Calculated properties

| crystal | space group | functional | result |
|---|---|---|---|
| trigonal BaAlSiH | No. 156 | PET-MAD-S 1.6 (machine-learned potential) | conventional cell volume (Z = 1) 84.57 Å³; volume per atom 21.14 Å³ |
| hexagonal calcium nickel oxide CaNiO3 | No. 186 | r²SCAN | unit-cell volume 112.2 Å³; number of formula units Z 2 |
| tetragonal tungsten oxide WO3 | No. 122 | r2SCAN+U | cell volume V (32 atoms) 539.5 Å³ |
| trigonal mercury gallium iodide HgGaI | No. 156 | vdW-DF-cx | volume of the unit cell 92.51 Å³; number of atoms in the cell 3 |